When SrCaZnAsP (space group Cmc21) (T = 300 K) is calculated with r2SCAN, the frequency ω at which the normalized cumulative κ_L of 100 nm grains reaches 50% is 60 1/cm and the frequency ω at which the normalized cumulative κ_L of 100 nm grains reaches 90% is 176 1/cm.

We ran r2SCAN on Zr6C2ON3 (space group C2/m) and found that its mean Bader basin volume V_Bader of Zr is 11.7 Å^3, its mean Bader basin volume V_Bader of C is 14.1 Å^3, its mean Bader basin volume V_Bader of O is 12.2 Å^3 and its mean Bader basin volume V_Bader of N is 12.9 Å^3.